Computed values

## LuMgPt2 (Fm-3m)
r2SCAN meta-GGA results
volume of the unit cell: 286.2 Å³
number of atoms in the cell: 16
volume per atom: 17.89 Å³

## Au$_4$Ag$_2$Cd$_3$ (C2/m)
BEEF-vdW results
cell volume (Z = 2): 360.9 Å³

## TlIn (P4/mmm)
DFT-LDA results
volume of the unit cell (2 atoms): 52.42 Å³
volume per atom: 26.21 Å³

## BaGeTeO$_6$ (P$\bar{6}$c2)
r2SCAN meta-GGA results
unit cell volume (Z = 2): 263.9 Å³

## NaIrCdH6 (F-43m)
r2SCAN meta-GGA results
unit cell volume (Z = 4): 335.5 Å³

## Sn4S7Se (R3m)
SevenNet-l3i5 (machine-learned potential) results
volume of the unit cell (hexagonal axes, 36 atoms): 896.5 Å³
volume per atom: 24.90 Å³

## Sr5Ca3 (I4/mmm)
DFT (PBE) results
cell volume: 797.6 Å³
number of formula units Z: 2
volume per atom: 49.85 Å³

## Sn$_3$TaTeSe$_7$ (Pm)
HSE06+D3(BJ) results
unit cell volume (Z = 1): 298.3 Å³